Simulation summary

Compound, Symmetry, Theory, Result
Hf4Ni2Al5, P2/m, r2SCAN meta-GGA, density of states at the Fermi level with spin-orbit coupling 0.41 per eV per atom; cohesive energy per atom with spin-orbit coupling (SOC) 5.12 eV per atom
Cu1 Pd12 Pt3, P4/mmm, r2SCAN meta-GGA, density of states at the Fermi level with spin-orbit coupling 1.39 per eV per atom
La12SnSi5, Immm, r2SCAN meta-GGA, density of states at the Fermi level with spin-orbit coupling 0.71 per eV per atom
Pd6Au3Sb, P21/m, r2SCAN meta-GGA, density of states at the Fermi level with spin-orbit coupling 0.36 per eV per atom
La8 P1 S3 Te4, R-3m, r2SCAN+rVV10, density of states at the Fermi level with spin-orbit coupling 0.35 per eV per atom
Pt1 Rh5, Cmmm, r2SCAN meta-GGA, density of states at the Fermi level with spin-orbit coupling 1.36 per eV per atom; cohesive energy per atom with spin-orbit coupling (SOC) 5.26 eV per atom
AgAu3ZnGa, P21/m, r2SCAN meta-GGA, density of states at the Fermi level with spin-orbit coupling 0.27 per eV per atom
VCoPt2, P4/mmm, r2SCAN meta-GGA, density of states at the Fermi level with spin-orbit coupling 0.70 per eV per atom; cohesive energy per atom with spin-orbit coupling (SOC) 5.31 eV per atom
Bi2 P1 Ti6, P-62m, r2SCAN meta-GGA, density of states at the Fermi level with spin-orbit coupling 0.91 per eV per atom
Ru2 Sc1 Ta1, P4/mmm, r2SCAN meta-GGA, density of states at the Fermi level with spin-orbit coupling 0.17 per eV per atom; cohesive energy per atom with spin-orbit coupling (SOC) 6.61 eV per atom
In1 Sn1, P2_1/m, r2SCAN meta-GGA, density of states at the Fermi level with spin-orbit coupling 0.47 per eV per atom
La2Pt3SnGe4, P-4m2, r2SCAN meta-GGA, density of states at the Fermi level with spin-orbit coupling 0.29 per eV per atom
La4BiSbS2, P2/m, r2SCAN+rVV10, density of states at the Fermi level with spin-orbit coupling 0.48 per eV per atom
C1 Sb1 Sc4 Sn1, Cmcm, r2SCAN meta-GGA, density of states at the Fermi level with spin-orbit coupling 0.71 per eV per atom
Au1 Ge1 La3, P-1, r2SCAN meta-GGA, density of states at the Fermi level with spin-orbit coupling 0.71 per eV per atom
Mo1 U2, Fmmm, r2SCAN meta-GGA, density of states at the Fermi level with spin-orbit coupling 1.60 per eV per atom
Ag2HgSnSe4, Pmn21, r2SCAN+rVV10, density of states at the Fermi level with spin-orbit coupling 0.002 per eV per atom
Ir1 Sn1 Ti6, Pm-3, r2SCAN meta-GGA, density of states at the Fermi level with spin-orbit coupling 1.08 per eV per atom
O6 Pt1 Sb1 Zn1, P-31c, r2SCAN meta-GGA, density of states at the Fermi level with spin-orbit coupling 0.55 per eV per atom
Au2 Sc1 Y1, Amm2, r2SCAN meta-GGA, density of states at the Fermi level with spin-orbit coupling 0.75 per eV per atom
Mn3Ni12Sn, P4/mmm, r2SCAN meta-GGA, density of states at the Fermi level with spin-orbit coupling 0.54 per eV per atom
Sc2CoAuGa4, Amm2, r2SCAN meta-GGA, density of states at the Fermi level with spin-orbit coupling 0.39 per eV per atom
As4 Pa1 Pu2 Th1, P2/m, r2SCAN+rVV10, density of states at the Fermi level with spin-orbit coupling 1.17 per eV per atom